{"formula": "Ti3MoCo2", "sg": "Fmm2", "xc": "PET-OMat-S (machine-learned potential)", "unit cell volume (Z = 4) [Å³]": 344.3}
{"formula": "Li4In2SbAs", "sg": "P4/mmm", "xc": "GGA-PBEsol", "unit cell volume [Å³]": 148.9, "number of formula units Z": 1}